First-principles data

PBEsol run on Tl1 V5 in Cmmm finished: elastic Debye temperature = 404.1 K
r2SCAN+rVV10 run on Ag2In2GeSe6 in Cc finished: electron mass (at 6° from [10−1]) = 0.17 m_e, electron mass (at 7° from [101]) = 0.20 m_e, electron mass (along b) = 0.21 m_e
MACE-MPA-0 (machine-learned potential) run on Ni1 Si1 Sr1 in P4/nmm finished: elastic constant C44 = 23.41 GPa, Poisson's ratio (Hill average) = 0.244, longitudinal speed of sound in a polycrystal = 4.181 km/s, transverse speed of sound in a polycrystal = 2.434 km/s, elastic Debye temperature = 283.4 K
r2SCAN run on Am1 Eu1 Nb1 O6 Sr1 in P-1 finished: sizes of spin moments (with spin-orbit coupling, Eu) = 6.52 μB, sizes of spin moments (with spin-orbit coupling, Am) = 5.27 μB, net spin moment (with spin-orbit coupling) = 12.80 μB per formula unit